DFT results

Crystal & Space group & Functional & Result \\
\hline
Rb$_3$(CO$_3$)F & R$\bar{3}$c & r²SCAN & mean on site force constant (Rb) 44 N/m; mean on site force constant (C) 833 N/m; mean on site force constant (O) 340 N/m; mean on site force constant (F) 53 N/m \\
Fe2TeO6 & P42/mnm & r²SCAN+U & mean on site force constant (Fe) 237 N/m; mean on site force constant (Te) 678 N/m; mean on site force constant (O) 232 N/m \\
Y$_3$Al$_5$S$_{12}$ & Ia$\bar{3}$d & r²SCAN & mean on site force constant (Y) 106 N/m; mean on site force constant (Al) 181 N/m; mean on site force constant (S) 141 N/m \\
BaSrMgP$_2$ & Cmc2$_1$ & r²SCAN+rVV10 & mean on site force constant (Ba) 65 N/m; mean on site force constant (Sr) 88 N/m; mean on site force constant (Mg) 87 N/m; mean on site force constant (P) 92 N/m \\
AuPClF$_3$ & Pnma & r²SCAN+rVV10 & mean on site force constant (Au) 174 N/m; mean on site force constant (P) 749 N/m; mean on site force constant (Cl) 83 N/m; mean on site force constant (F) 247 N/m \\
Sn$_3$Se$_2$S$_2$ & C2/m & r²SCAN+rVV10 & mean on site force constant (Sn) 105 N/m; mean on site force constant (Se) 101 N/m; mean on site force constant (S) 104 N/m \\
SrNi$_2$Fe(PO$_4$)$_3$ & Imma & r²SCAN+U & mean on site force constant (Sr) 91 N/m; mean on site force constant (Ni) 201 N/m; mean on site force constant (Fe) 274 N/m; mean on site force constant (P) 984 N/m; mean on site force constant (O) 339 N/m \\
Rb$_2$TeSe$_4$ & C2/m & r²SCAN+rVV10 & mean on site force constant (Rb) 31 N/m; mean on site force constant (Te) 81 N/m; mean on site force constant (Se) 89 N/m \\
YCu$_6$O$_8$Br & Fm$\bar{3}$m & r²SCAN & mean on site force constant (Y) 231 N/m; mean on site force constant (Cu) 253 N/m; mean on site force constant (Br) 23 N/m; mean on site force constant (O) 202 N/m \\
YbCu$_4$Ag & F$\bar{4}$3m & r²SCAN & mean on site force constant (Yb) 114 N/m; mean on site force constant (Cu) 101 N/m; mean on site force constant (Ag) 60 N/m \\
KGdP$_4$O$_{12}$ & C2/c & r²SCAN & mean on site force constant (K) 30 N/m; mean on site force constant (Gd) 215 N/m; mean on site force constant (P) 1034 N/m; mean on site force constant (O) 387 N/m \\
wurtzite beryllium sulphide & P6$_3$mc & r²SCAN & mean on site force constant (Be) 147 N/m; mean on site force constant (S) 197 N/m \\
FrLaF$_4$ & Pnma & r²SCAN & mean on site force constant (Fr) 55 N/m; mean on site force constant (La) 209 N/m; mean on site force constant (F) 68 N/m \\
MgHg$_2$CdTe$_4$ & I$\bar{4}$2m & r²SCAN+rVV10 & mean on site force constant (Mg) 80 N/m; mean on site force constant (Hg) 62 N/m; mean on site force constant (Cd) 76 N/m; mean on site force constant (Te) 101 N/m \\
ScCrV$_2$O$_6$ & P1 & r²SCAN+U & mean on site force constant (Sc) 251 N/m; mean on site force constant (Cr) 325 N/m; mean on site force constant (V) 293 N/m; mean on site force constant (O) 212 N/m \\
MnAuO3 & P21/m & r²SCAN+U & mean on site force constant (Mn) 308 N/m; mean on site force constant (Au) 494 N/m; mean on site force constant (O) 248 N/m \\
La5Y3O12 & I212121 & r²SCAN & mean on site force constant (La) 217 N/m; mean on site force constant (Y) 205 N/m; mean on site force constant (O) 128 N/m \\
NaNiF3 & Pnma & r²SCAN+U & mean on site force constant (Na) 55 N/m; mean on site force constant (Ni) 243 N/m; mean on site force constant (F) 110 N/m \\
CaPtTeO6 & P312 & r²SCAN & mean on site force constant (Ca) 109 N/m; mean on site force constant (Pt) 734 N/m; mean on site force constant (Te) 698 N/m; mean on site force constant (O) 246 N/m \\
AgAlP$_2$Se$_6$ & C2 & r²SCAN+rVV10 & mean on site force constant (Ag) 24 N/m; mean on site force constant (Al) 107 N/m; mean on site force constant (P) 286 N/m; mean on site force constant (Se) 122 N/m \\
molysite (iron(III) chloride) & - & r²SCAN+U+rVV10 & mean on site force constant (Fe) 146 N/m; mean on site force constant (Cl) 87 N/m \\
Sb$_3$AsS$_6$ & P2$_1$/m & r²SCAN+rVV10 & mean on site force constant (Sb) 117 N/m; mean on site force constant (As) 110 N/m; mean on site force constant (S) 93 N/m \\
BaNb$_2$N$_4$ & Cc & r²SCAN & mean on site force constant (Ba) 78 N/m; mean on site force constant (Nb) 542 N/m; mean on site force constant (N) 241 N/m \\
PdGaF$_6$ & P$\bar{1}$ & r²SCAN & mean on site force constant (Pd) 473 N/m; mean on site force constant (Ga) 332 N/m; mean on site force constant (F) 140 N/m \\